Computed values

Q: What does r2SCAN+rVV10 give for Sb2 Si1 Te4 [R-3m]?
A: The energy cost of exfoliation per unit area (ΔE_exf) is 20.8 meV Å⁻², the E_exf is 46 meV per atom and the monolayer IP is 4.75 eV.

Task: estimate the r2SCAN+rVV10 result for PtCr2O8 [P-3].
Answer: energy cost of exfoliation per unit area (ΔE_exf) 18.9 meV Å⁻²

Task: estimate the r2SCAN+rVV10 result for Ga2 Mn2 Se5 [P-3m1].
Answer: energy cost of exfoliation per unit area (ΔE_exf) 16.34 meV Å⁻²

Q: What does r2SCAN+rVV10 give for Fe1 Nb1 S3 [P21/m]?
A: The energy cost of exfoliation per unit area (ΔE_exf) is 21.0 meV Å⁻².

Q: What does r2SCAN+rVV10 give for K4 Se6 Zr3 [R-3m]?
A: The energy cost of exfoliation per unit area (ΔE_exf) is 35.2 meV Å⁻² and the non-dispersion part of the exfoliation energy is 29.6 meV Å⁻².

Q: What does r2SCAN+rVV10 give for Pu1 Te3 [Cmcm]?
A: The energy cost of exfoliation per unit area (ΔE_exf) is 22.8 meV Å⁻² and the non-dispersion part of the exfoliation energy is 5.08 meV Å⁻².

Q: What does r2SCAN+rVV10 give for Ca4 Rh1 [Cmce]?
A: The energy cost of exfoliation per unit area (ΔE_exf) is 56.8 meV Å⁻², the E_exf is 293 meV per atom, the exfoliation energy from a more stable stacking is 57.2 meV Å⁻², the single-layer electronic density of states at the Fermi energy is 0.61 per eV per atom and the monolayer WF is 2.81 eV.

Q: What does r2SCAN+rVV10 give for Ge1 Hf1 Te4 [Cmc21]?
A: The energy cost of exfoliation per unit area (ΔE_exf) is 22.8 meV Å⁻², the E_exf is 84 meV per atom, the monolayer IP is 4.94 eV and the monolayer EA is 3.92 eV.

Task: estimate the r2SCAN+rVV10 result for TaMoS4 [Pm].
Answer: energy cost of exfoliation per unit area (ΔE_exf) 24.3 meV Å⁻², E_exf 75 meV per atom and monolayer IP 6.24 eV

Task: estimate the r2SCAN+rVV10 result for Bi2 Co1 Rh1 [Pmm2].
Answer: energy cost of exfoliation per unit area (ΔE_exf) 38.0 meV Å⁻²

Task: estimate the r2SCAN+rVV10 result for Bi1 P1 [C2/m].
Answer: energy cost of exfoliation per unit area (ΔE_exf) 29.3 meV Å⁻², E_exf 143 meV per atom, single-layer electronic density of states at the Fermi energy 0.11 per eV per atom, monolayer WF 4.14 eV and layer thickness d (between outermost atomic centres) 2.87 Å

Task: estimate the r2SCAN+rVV10 result for C1 F2 Sc2 [R-3m].
Answer: energy cost of exfoliation per unit area (ΔE_exf) 17.1 meV Å⁻², E_exf 31 meV per atom, exfoliation energy from a more stable stacking 26.7 meV Å⁻² and monolayer IP 4.98 eV

Q: What does r2SCAN+rVV10 give for Au1 Bi1 Cu1 [P-3m1]?
A: The energy cost of exfoliation per unit area (ΔE_exf) is 62.3 meV Å⁻², the E_exf is 150 meV per atom, the single-layer electronic density of states at the Fermi energy is 0.40 per eV per atom, the monolayer WF is 3.92 eV and the layer thickness d (between outermost atomic centres) is 5.54 Å.

Task: estimate the r2SCAN+rVV10 result for BiI3 [P-31m].
Answer: energy cost of exfoliation per unit area (ΔE_exf) 11.5 meV Å⁻², E_exf 70 meV per atom and exfoliation energy from a more stable stacking 12.0 meV Å⁻²

Task: estimate the r2SCAN+rVV10 result for NaRhBr4 [C2/m].
Answer: energy cost of exfoliation per unit area (ΔE_exf) 16.2 meV Å⁻², E_exf 72 meV per atom, monolayer IP 6.33 eV and monolayer EA 5.34 eV